| Crystal | Symmetry | Functional | Remark | Result |
|---|---|---|---|---|
| indium antimonide In<sub>3</sub>Sb<sub>2</sub> | P-3m1 | PET-OMat-S (machine-learned potential) | - | cell volume 159.3 Å³; number of formula units Z 1; volume per atom 31.86 Å³ |
| Hf-Ni-Zn compound Hf<sub>2</sub>Ni<sub>2</sub>Zn<sub>3</sub> | C2/m | PBEsol | - | unit-cell volume 204.7 Å³; number of formula units Z 2 |
| magnesite (MgCO<sub>3</sub>) | R-3c | revPBE | - | cell volume (hexagonal axes, Z = 6) 299.0 Å³ |
| Pb<sub>4</sub>Hg<sub>4</sub>Se<sub>7</sub>S | P3m1 | r²SCAN | - | unit cell volume 475.7 Å³; number of formula units Z 1 |
| L12 MnZn<sub>3</sub> | - | LDA | not the ground state; doubtful | cell volume 48.81 Å³; number of formula units Z 1; volume per atom 12.20 Å³ |
| CaFe2O4-type BaHo<sub>2</sub>O<sub>4</sub> | - | r²SCAN | - | unit-cell volume (Z = 4) 429.0 Å³ |
| ZnIn2S4 | P63mc | LDA | - | cell volume V (14 atoms) 306.0 Å³ |
| HfPt2 | I4/mmm | PET-OMAD-S (machine-learned potential) | - | volume of the conventional unit cell (Z = 2) 100.7 Å³ |
| Pd-Zn-Al compound Pd<sub>3</sub>Zn<sub>2</sub>Al | Cmmm | r²SCAN | - | cell volume V 168.3 Å³; number of atoms in the cell 12; volume per atom 14.03 Å³ |
| tantalum niobium oxide TaNbO<sub>5</sub> | C2/m | LDA | - | unit-cell volume 377.7 Å³; number of atoms in the cell 28 |
| PaNTe | P4/nmm | r²SCAN | - | unit cell volume 137.2 Å³; number of atoms in the cell 6 |
| strontium platinum arsenide SrPtAs | P6<sub>3</sub>/mmc | r²SCAN | - | cell volume (6 atoms) 142.3 Å³ |
| barium strontium calcium phosphide BaSrCa<sub>4</sub>P<sub>4</sub> | C2/m | r²SCAN | - | volume of the conventional unit cell 596.4 Å³; number of formula units Z 2 |
| indium gallium aluminum nitride InGaAlN<sub>3</sub> | P3m1 | PBEsol | - | cell volume V 148.6 Å³; number of atoms in the cell 12 |
| Sr-Y-Pb compound SrYPb<sub>4</sub> | I-4m2 | WC | - | cell volume V (12 atoms) 387.1 Å³; volume per atom 32.26 Å³ |
| CaHClF<sub>2</sub> | P2<sub>1</sub>/m | r²SCAN | - | volume of the unit cell 131.0 Å³; number of atoms in the cell 10 |